Formula; Space group; Functional; Remark; Formation energy [eV/atom]
Sr3AcV2O8; C2; r2SCAN+U; -; -3.12
Hf5Mn4Ga; P4/mmm; r2SCAN; -; -0.12
Hg2Zn3S2Se3; R3m; SOGGA; -; -0.44
K3In2I5; C2/m; PET-MAD-S 1.6 (machine-learned potential); -; -1.34
C16H24Br4CuN2; C2; r2SCAN; doubtful: it includes the strain energy of another functional's geometry; -0.24
Cu4O(AsO4)2; P-1; r2SCAN; -; -1.02
MgCuSb; P63/mmc; r2SCAN; -; -0.15
Sb2O2ClF; Pc; r2SCAN+rVV10; -; -1.62
LuCu4Ga; Cmmm; HSE06; doubtful: it includes the strain energy of another functional's geometry; -0.28
AgGaTeS; I212121; AM05; doubtful: it includes the strain energy of another functional's geometry; -0.31
ZrAl2Si; I4/mmm; r2SCAN; -; -0.47
PbSiP2; I-42d; r2SCAN; -; -0.07
ScTiRuCo; P4mm; PBEsol; -; -0.53
TiNb5C3; R3; PBEsol; -; -0.57
Y4Co3Ga16; P4/mmm; r2SCAN; -; -0.51
WRu3FeSi5; P4mm; PBEsol; -; -0.51